First-principles data

Within PBEsol, orthorhombic IrCo3 [Imm2] is found to have a unit cell volume of 91.85 Å³, a number of atoms in the cell of 8 and a volume per atom of 11.48 Å³.
cubic KPaF6 (potassium hexafluoroprotactinate(V)) [Fm-3m] was studied in r2SCAN, where its unit cell volume (Z = 4) equals 854.7 Å³.
tetragonal Au2AgIn2Sn [P-4m2] was studied in LDA, where its unit cell volume (Z = 1) equals 131.5 Å³.
Within PET-MAD-S 1.6 (machine-learned potential), monoclinic HfZr4BN4 [Cm] is found to have a unit cell volume (Z = 2) of 250.9 Å³.
tetragonal HgBi3 [I4/mmm] was studied in PBE, where its unit cell volume (8 atoms) equals 243.3 Å³ and its volume per atom equals 30.42 Å³.
orthorhombic MnAlSn [Pnma] was studied in HSEsol, where its unit cell volume equals 176.7 Å³, its number of formula units Z equals 4 and its volume per atom equals 14.72 Å³.
Within PBEsol, diamond-cubic germanium is found to have a unit cell volume of 185.4 Å³ and a number of atoms in the cell of 8.
monoclinic Ge2Sc2Se2Te3 [Cm] was studied in PBEsol, where its unit cell volume equals 465.7 Å³ and its number of atoms in the cell equals 18.
tetragonal In2PBi [I-42d] was studied in PET-OMAD-S (machine-learned potential), where its unit cell volume (Z = 4) equals 493.5 Å³.
Within r2SCAN, hexagonal Ca2PdGa3 [P63/mmc] is found to have a unit cell volume of 233.3 Å³ and a number of formula units Z of 2.
tetragonal VNb3 [P4/mmm] was studied in BLYP, where its unit cell volume (4 atoms) equals 70.81 Å³ and its volume per atom equals 17.70 Å³.
tetragonal Y6Ru4ZnCd [P4/mmm] was studied in PBEsol, where its unit cell volume (24 atoms) equals 490.5 Å³.